Calculated properties

## D019 Ti3Sn, point defect Au_Sn, 1-in-6 replacement
r²SCAN results
cell parameter a: 5.854 Å
lattice constant c: 4.757 Å
average distance from the impurity site to the 12 nearest atoms: 2.908 Å
change in cell volume per atom: -1.015 %

## β-TeO3, vanadium incorporated on the Te sublattice, 1-in-8 replacement
r²SCAN results
cell parameter a: 4.945 Å
lattice constant c: 13.06 Å
average distance from the impurity site to the 6 nearest atoms: 1.860 Å
change in cell volume per atom: -0.144 %

## rock salt MgSe in Fm-3m
r²SCAN results
cell parameter a: 5.464 Å
ρ: 4.206 g/cm3
average nearest-neighbor distance ⟨d_NN⟩: 2.732 Å
shortest Se nearest-neighbour distance: 2.732 Å
longest Se bond length in the first coordination shell: 2.732 Å
experiment: a = 5.45 Å (rock-salt, 298 K), density 4.21 g/cm³ (rock salt)

## Cs2ZnGe3S8 in P21/c
HSE results
remark: it relaxed far from the starting structure
cell parameter a: 7.343 Å
b-axis lattice constant: 17.077 Å
lattice constant c: 15.766 Å
crystallographic angle β: 120.83 deg

## Ca3SiO in Imma, Pt substituting for Ca (11-fold site), 1 in 18
r²SCAN results
cell parameter a: 6.645 Å
b-axis lattice constant: 9.477 Å
lattice constant c: 6.634 Å
average distance from the impurity site to the 2 nearest atoms: 2.428 Å
change in cell volume per atom: 0.681 %

## Ca2CuFeO3S, (100) film, about 8 Å thick
GGA-PBEsol results
cell parameter a: 3.746 Å
b-axis lattice constant: 14.78 Å
average nearest-neighbor distance ⟨d_NN⟩: 2.074 Å
separation of the outermost nuclei along the surface normal: 6.350 Å

## Cu2CdGeS2Te2 in C2
HSE results
cell parameter a: 12.54 Å
b-axis lattice constant: 5.853 Å
lattice constant c: 5.861 Å
ρ: 5.423 g/cm3
average nearest-neighbor distance ⟨d_NN⟩: 2.403 Å
β angle of the conventional unit cell: 116.0 deg

## C40 CrSi2 in P6222
B3LYP results
cell parameter a: 4.408 Å
lattice constant c: 6.337 Å
experiment: a = 4.422, c = 6.351 Å (hexagonal)